{"formula": "CuAu-type PtNi", "xc": "DFT (PBE)", "total spin moment [μB per formula unit]": 1.09}
{"formula": "CdMgSb4", "sg": "C2, #5", "xc": "r²SCAN+rVV10", "total spin moment [μB per formula unit]": 0.00}